Li$_6$FeN$_4$ (P4$_2$/nmc) was studied in r2SCAN, where its 11 component of the elastic stiffness tensor in Voigt notation equals 205 GPa, its 12 component of the elastic stiffness tensor in Voigt notation equals 44.9 GPa, its 13 component of the elastic stiffness tensor in Voigt notation equals 36.3 GPa, its 33 component of the elastic stiffness tensor in Voigt notation equals 175 GPa, its 44 component of the elastic stiffness tensor in Voigt notation equals 74.9 GPa and its 66 component of the elastic stiffness tensor in Voigt notation equals 79.3 GPa.

CsRbSbF$_5$ (Amm2) was studied in r2SCAN, where its ε$_s$ equals 7.2.

Ca2CePaP4 (P2/m) was studied in r2SCAN, where its ΔH$_f$ equals -1.53 eV atom⁻¹.

barysilite Pb$_8$MnSi$_6$O$_{21}$ was studied in r²SCAN+U, where its Mn-site μ$_{spin}$ magnitude (incl. SOC) equals 4.31 μB and its total spin magnetization with SOC equals 5.00 μB per formula unit.

K₇RbO₄ (Imm2) was studied in MACE-MPA-0 (machine-learned potential), where its Hill shear modulus equals 9.11 GPa, its Hill-averaged Young's modulus equals 24.05 GPa, its Voigt-Reuss-Hill Poisson ratio ν$_{VRH}$ equals 0.320, its polycrystalline longitudinal elastic wave velocity v$_l$ equals 4.010 km/s, its polycrystalline transverse sound velocity equals 2.065 km/s and its Θ$_D$ (elastic) equals 228.4 K.

Al on La's site next to interstitial O in hexagonal La2O3 (P-3m1) was studied in HSE06 (remark: the host may rearrange around Al_La–O_i(+2); shallow levels aren't counted), where its most positive stable net charge equals 2 e.

Within r2SCAN, the (201) surface of TlInCl2 (P213) is found to have a specific surface energy of 0.16 J/m2.

Within r2SCAN, SrMg$_6$In$_6$ (Immm) is found to have an EFG V$_{zz}$ (Sr) of -1.44 ×10²¹ V/m², an EFG asymmetry parameter η at the Sr site of 0.75, a Sr quadrupolar coupling constant C$_Q$ (absolute value) of 10.6 MHz and a highest NQR transition frequency for Sr of 1.69 MHz.

Cu$_2$MgSnS$_4$ (copper magnesium tin sulfide) (I$\bar{4}$2m) was studied in HSE06, where its electron complexity factor (HSE06) equals 0.9, its HSE06 electron effective mass along the lightest direction equals 0.22 m₀, its m$_e$* (HSE06, heaviest direction) equals 0.24 m₀, its minimum vertical separation between the two lowest conduction bands near the CBM (HSE06) equals 1.5 eV, its assured HSE06 conduction-band complexity factor equals 0.9 and its assured conduction-band density of states effective mass at the HSE06 level equals 0.22 m₀.

V$_7$Rh (I4/mmm) (-3% biaxial strain parallel to (001)) was studied in PBEsol (remark: doubtful: the average over energy may be far from the value at the Fermi level itself, and can even change the other way), where its mean density of states in a window of roughly ±0.2 eV centred on E$_F$ equals 0.813 states/eV per atom.

a-(ZnO)$_{0.701}$(Ga$_2$O$_3$)$_{0.149}$(WO$_3$)$_{0.149}$ was studied in r²SCAN+rVV10 (remark: a learned potential made the glass; this method failed its lab check; its conductivities tend to be low), where its k$_{AF}$ (T = 100 K) equals 0.423 W/(m·K), its k$_{AF}$ (T = 150 K) equals 0.537 W/(m·K), its k$_{AF}$ (T = 200 K) equals 0.610 W/(m·K), its k$_{AF}$ (T = 250 K) equals 0.660 W/(m·K), its k$_{AF}$ (T = 400 K) equals 0.737 W/(m·K) and its k$_{AF}$ (T = 500 K) equals 0.760 W/(m·K).

C15 HfCo$_2$ (Fd$\bar{3}$m) was studied in r2SCAN, where its net spin moment equals 0.68 μB/atom.